DFT results

Formula & Method & Remark & Result \\
\hline
InP/In0.625Ga0.375As0.5P0.5 on InP(001) & HSE06+SOC & - & conduction-band edge of the second layer above that of the first layer -0.126 eV; valence-band edge of the first layer above that of the second layer -0.278 eV; calculated band gap E$_{g}$ of the first layer 1.384 eV; calculated band gap E$_{g}$ of the second layer 0.980 eV \\
AlAs$_{1-x}$P$_{x}$ (x = 0.25)/In$_{x}$Al$_{1-x}$P (x = 0.3125) heterostructure, pseudomorphic on GaAs(001) & HSE06+SOC & - & conduction-band edge of the second layer above that of the first layer -0.022 eV; valence-band edge of the first layer above that of the second layer 0.168 eV; calculated band gap E$_{g}$ of the first layer 1.941 eV; calculated band gap E$_{g}$ of the second layer 2.087 eV \\
PbZr0.5Ti0.5O3/K0.5Ag0.5NbO3 on PbSnO3(001) & a dielectric-dependent hybrid+SOC & this method failed a lab check: barrier for electrons & conduction-band edge of the second layer above that of the first layer -0.992 eV \\
In$_{0.25}$Ga$_{0.75}$As$_{0.1875}$P$_{0.8125}$/GaAs$_{1-x}$P$_{x}$ (x = 0.25) heterostructure, pseudomorphic on GaAs$_{0.75}$P$_{0.25}$(001) & HSE06+SOC & - & conduction-band edge of the second layer above that of the first layer -0.063 eV; valence-band edge of the first layer above that of the second layer -0.252 eV; calculated band gap E$_{g}$ of the first layer 1.952 eV; calculated band gap E$_{g}$ of the second layer 1.636 eV \\
Ge/In$_{0.0625}$Al$_{0.25}$Ga$_{0.6875}$As$_{0.75}$P$_{0.25}$ heterostructure, pseudomorphic on Ge(110) & HSE06+SOC & this method failed a lab check: barrier for electrons & conduction-band edge of the second layer above that of the first layer 0.194 eV \\
Al$_{0.4375}$Ga$_{0.5625}$As$_{0.5}$Sb$_{0.5}$/GaAs$_{1-x}$Sb$_{x}$ (x = 0.625) heterostructure, pseudomorphic on InP(001) & HSE06+SOC & - & conduction-band edge of the second layer above that of the first layer -0.344 eV; valence-band edge of the first layer above that of the second layer -0.350 eV; calculated band gap E$_{g}$ of the first layer 1.342 eV; calculated band gap E$_{g}$ of the second layer 0.648 eV \\
Si0.25Ge0.75/Si0.875Sn0.125 on Si0.25Ge0.75(001) & HSE06+SOC & - & conduction-band edge of the second layer above that of the first layer -0.407 eV; calculated band gap E$_{g}$ of the first layer 0.925 eV \\
Al0.75Ga0.25N/AlN on AlN(10−10) & HSE06+SOC & - & conduction-band edge of the second layer above that of the first layer 0.396 eV; calculated band gap E$_{g}$ of the first layer 4.99 eV; calculated band gap E$_{g}$ of the second layer 5.64 eV \\
AlAs0.5Sb0.5/Al0.375Ga0.625As0.375Sb0.625 on InAs0.4375P0.5625(001) & HSE06+SOC & - & conduction-band edge of the second layer above that of the first layer -0.043 eV; valence-band edge of the first layer above that of the second layer -0.376 eV; calculated band gap E$_{g}$ of the first layer 1.497 eV; calculated band gap E$_{g}$ of the second layer 1.079 eV \\
MgSe$_{1-x}$Te$_{x}$ (x = 0.125)/Hg$_{x}$Cd$_{1-x}$S (x = 0.1875) heterostructure, pseudomorphic on InP(001) & HSE06+SOC & - & conduction-band edge of the second layer above that of the first layer -1.436 eV; valence-band edge of the first layer above that of the second layer 0.122 eV; calculated band gap E$_{g}$ of the first layer 3.040 eV; calculated band gap E$_{g}$ of the second layer 1.727 eV \\
Ge/Si$_{0.4375}$Ge$_{0.4375}$Sn$_{0.125}$ heterostructure, pseudomorphic on Ge(001) & HSE06+SOC & - & conduction-band edge of the second layer above that of the first layer -0.089 eV; valence-band edge of the first layer above that of the second layer 0.144 eV; calculated band gap E$_{g}$ of the first layer 0.716 eV; calculated band gap E$_{g}$ of the second layer 0.770 eV \\
BaTiO$_{3}$/CaSnO$_{3}$ heterostructure, pseudomorphic on CaSnO$_{3}$(001) & a dielectric-dependent hybrid+SOC & this method failed a lab check: barrier for electrons & conduction-band edge of the second layer above that of the first layer 0.712 eV \\
In$_{0.6875}$Al$_{0.3125}$As$_{0.75}$P$_{0.25}$/In$_{0.875}$Al$_{0.125}$As$_{0.75}$P$_{0.25}$ heterostructure, pseudomorphic on InP(001) & HSE06+SOC & - & conduction-band edge of the second layer above that of the first layer -0.250 eV; valence-band edge of the first layer above that of the second layer -0.148 eV; calculated band gap E$_{g}$ of the first layer 1.236 eV; calculated band gap E$_{g}$ of the second layer 0.838 eV \\
KTa$_{x}$Nb$_{1-x}$O$_{3}$ (x = 0.5)/LaScO$_{3}$ heterostructure, pseudomorphic on KNb$_{0.75}$Sb$_{0.25}$O$_{3}$(001) & a dielectric-dependent hybrid+SOC & this method failed a lab check: barrier for electrons & conduction-band edge of the second layer above that of the first layer 2.937 eV \\
AlP$_{1-x}$Sb$_{x}$ (x = 0.75)/AlSb heterostructure, pseudomorphic on AlP$_{0.25}$Sb$_{0.75}$(110) & HSE06+SOC & - & conduction-band edge of the second layer above that of the first layer -0.0138 eV; valence-band edge of the first layer above that of the second layer -0.340 eV; calculated band gap E$_{g}$ of the first layer 1.37 eV; calculated band gap E$_{g}$ of the second layer 1.01 eV \\
Si$_{0.375}$Ge$_{0.53125}$Sn$_{0.09375}$/Si$_{1-x}$Ge$_{x}$ (x = 0.875) heterostructure, pseudomorphic on Ge(001) & HSE06+SOC & - & conduction-band edge of the second layer above that of the first layer 0.091 eV; valence-band edge of the first layer above that of the second layer -0.062 eV; calculated band gap E$_{g}$ of the first layer 0.783 eV; calculated band gap E$_{g}$ of the second layer 0.811 eV \\
Al$_{0.1875}$Ga$_{0.8125}$P$_{0.875}$Sb$_{0.125}$/GaAs heterostructure, pseudomorphic on GaAs(001) & HSE06+SOC & - & conduction-band edge of the second layer above that of the first layer -0.0861 eV; valence-band edge of the first layer above that of the second layer -0.185 eV; calculated band gap E$_{g}$ of the first layer 1.58 eV; calculated band gap E$_{g}$ of the second layer 1.30 eV \\
In$_{x}$Ga$_{1-x}$N (x = 0.0625)/In$_{x}$Al$_{1-x}$N (x = 0.1875) heterostructure, pseudomorphic on ZnO(0001) & HSE06+SOC & - & conduction-band edge of the second layer above that of the first layer 0.545 eV; calculated band gap E$_{g}$ of the first layer 2.900 eV; calculated band gap E$_{g}$ of the second layer 3.665 eV \\
PbHfO$_{3}$/Sr$_{x}$Pb$_{1-x}$ZrO$_{3}$ (x = 0.5) heterostructure, pseudomorphic on PbHfO$_{3}$(001) & a dielectric-dependent hybrid+SOC & this method failed a lab check: barrier for electrons & conduction-band edge of the second layer above that of the first layer 0.852 eV \\
LaGa0.75Sc0.25O3/K0.5Na0.5TaO3 on SrTiO3(001) & a dielectric-dependent hybrid+SOC & this method failed a lab check: barrier for electrons & conduction-band edge of the second layer above that of the first layer -2.663 eV \\
In0.25Ga0.75As0.0625P0.9375/AlAs0.3125P0.6875 on GaP(001) & HSE06+SOC & - & conduction-band edge of the second layer above that of the first layer -0.508 eV; valence-band edge of the first layer above that of the second layer 0.486 eV; calculated band gap E$_{g}$ of the first layer 1.964 eV; calculated band gap E$_{g}$ of the second layer 1.942 eV \\
Al$_{x}$Ga$_{1-x}$Sb (x = 0.4375)/GaSb heterostructure, pseudomorphic on GaSb(001) & HSE06+SOC & - & conduction-band edge of the second layer above that of the first layer -0.340 eV; valence-band edge of the first layer above that of the second layer -0.190 eV; calculated band gap E$_{g}$ of the first layer 1.12 eV; calculated band gap E$_{g}$ of the second layer 0.589 eV \\
Sr$_{x}$Pb$_{1-x}$TiO$_{3}$ (x = 0.5)/K$_{0.5}$Na$_{0.5}$Nb$_{0.5}$Sb$_{0.5}$O$_{3}$ heterostructure, pseudomorphic on Sr$_{0.5}$Pb$_{0.5}$TiO$_{3}$(001) & a dielectric-dependent hybrid+SOC & this method failed a lab check: barrier for electrons & conduction-band edge of the second layer above that of the first layer 0.826 eV \\
In$_{x}$Ga$_{1-x}$P (x = 0.5)/AlAs$_{1-x}$P$_{x}$ (x = 0.25) heterostructure, pseudomorphic on GaAs(001) & HSE06+SOC & - & conduction-band edge of the second layer above that of the first layer -0.168 eV; valence-band edge of the first layer above that of the second layer 0.169 eV; calculated band gap E$_{g}$ of the first layer 1.940 eV; calculated band gap E$_{g}$ of the second layer 1.941 eV \\